Calculated properties

At the r2SCAN with HSE06 band edges level, an Ag-site vacancy (VAg) in Ba4AgAuO6 (barium silver gold oxide) [Cmcm] (remark: further charges may be stable) shows a ZPL energy for electron capture by the 0 charge state of 2.45 eV, an E_rel (e⁻ capture at q = 0) of 0.67 eV, an average phonon energy for electron capture in charge state 0 of 28 meV, a lower bound to the Huang-Rhys S factor for electron capture at a centre in charge state 0 of 24.5, a classical ΔEb for nonradiative electron capture at charge 0 of 1.17 eV and an Eem (radiative e⁻ capture, initial charge 0) of 1.77 eV.
According to r2SCAN+rVV10 with HSE06 band edges, a Sb interstitial (Sb_i) in orthorhombic Sb2S3 has a 0–0 transition energy for hole capture starting from charge state +2 of 1.10 eV, an average phonon energy for hole capture in charge state +2 of 34 meV and a FWHM at 300 K of the luminescence from hole capture by a centre of charge +2 of 0.36 eV.
According to r2SCAN with HSE06 band edges, a F-on-S substitution (FS) in Ag2B2SeS3 [C2] (4c site (0.26, 0.22, 0.35)) has a 0–0 transition energy for hole capture starting from charge state 0 of 1.49 eV, a relaxation energy E_rel (hole capture, initial charge 0) of 0.48 eV, an average phonon energy for hole capture in charge state 0 of 32 meV, a classical activation energy for non-radiative capture of a hole by the defect with charge 0 of 0.53 eV, a free-to-bound emission peak (radiative hole capture, initial q = 0) of 1.01 eV and a FWHM at 300 K of the luminescence from hole capture by a centre of charge 0 of 0.39 eV.
According to r2SCAN+rVV10 with HSE06 band edges, a Cl interstitial (Cl_i) in TaI2Cl3 [P-1] has a 0–0 transition energy for hole capture starting from charge state -1 of 1.62 eV, a relaxation energy E_rel (hole capture, initial charge -1) of 0.31 eV, an average phonon energy for hole capture in charge state -1 of 23 meV, a lower-bound Huang-Rhys factor for capture of a hole by the defect with charge -1 of 13.8, a classical activation energy for non-radiative capture of a hole by the defect with charge -1 of 1.38 eV and a free-to-bound emission peak (radiative hole capture, initial q = -1) of 1.31 eV.
At the r2SCAN+rVV10 with HSE06 band edges level, an I-on-Se substitution (ISe) in Mg2P2Se6 [R-3] shows a 0–0 transition energy for hole capture starting from charge state 0 of 1.55 eV, a relaxation energy E_rel (hole capture, initial charge 0) of 0.58 eV, an average phonon energy for hole capture in charge state 0 of 18 meV, a lower-bound Huang-Rhys factor for capture of a hole by the defect with charge 0 of 32.2, a classical activation energy for non-radiative capture of a hole by the defect with charge 0 of 0.41 eV and a free-to-bound emission peak (radiative hole capture, initial q = 0) of 0.98 eV.
At the r2SCAN with HSE06 band edges level, a Cl-on-O substitution (ClO) in BaTe4O9 [C2/c] (8f site at (0.11, 0.26, 0.43)) shows a 0–0 transition energy for hole capture starting from charge state -1 of 2.23 eV, a relaxation energy E_rel (hole capture, initial charge -1) of 1.00 eV, an average phonon energy for hole capture in charge state -1 of 44 meV, a classical activation energy for non-radiative capture of a hole by the defect with charge -1 of 0.38 eV, a free-to-bound emission peak (radiative hole capture, initial q = -1) of 1.23 eV and a FWHM at 300 K of the luminescence from hole capture by a centre of charge -1 of 0.59 eV.
At the r2SCAN+rVV10 with HSE06 band edges level, a Cd-site vacancy (VCd) in ordered Mg0.2Cd0.8S [R3m] (site 3a: 0 0 0.8) (remark: further charges may be stable) shows a ZPL energy for electron capture by the -1 charge state of 1.12 eV, an E_rel (e⁻ capture at q = -1) of 0.49 eV, an average phonon energy for electron capture in charge state -1 of 19 meV, a lower bound to the Huang-Rhys S factor for electron capture at a centre in charge state -1 of 25.3, a classical ΔEb for nonradiative electron capture at charge -1 of 0.20 eV and an Eem (radiative e⁻ capture, initial charge -1) of 0.63 eV.